First-principles data

crystal & space group & case & method & clamped-ion permittivity ε$_∞$ used for AMSET transport calculations \\
\hline
Br$_8$I$_6$Zr$_7$ & R3 & temperature: 900, bands: hse06, carriers: holes, doping: 19 & perturbation theory (r2SCAN) & 9.7 \\
CeS$_7$Sr$_3$ & Imm2 & - & perturbation theory (r2SCAN) & 6.2 \\
SnGeS2 & Cmcm & - & perturbation theory (r2SCAN) & 10.3 \\
CuMgInTe3 & Cm & - & perturbation theory (r2SCAN) & 8.5 \\
Ag$_3$Ge$_2$P$_6$Si$_3$ & I$\bar{4}$3m & temperature: 900, bands: hse06, carriers: electrons, doping: 19 & perturbation theory (r2SCAN) & 16.3 \\
In$_3$S$_2$ & C2/m & temperature: 900, bands: hse06, carriers: holes, doping: 19 & perturbation theory (r2SCAN) & 9.2 \\
HfN$_2$Zn & P3m1 & - & perturbation theory (r2SCAN) & 7.5 \\
GeTe$_3$Y & Cmc2$_1$ & temperature: 900, bands: hse06, carriers: holes, doping: 19 & perturbation theory (r2SCAN) & 8.5 \\
CaMgGeO4 & Pnma & - & perturbation theory (r2SCAN) & 3.0 \\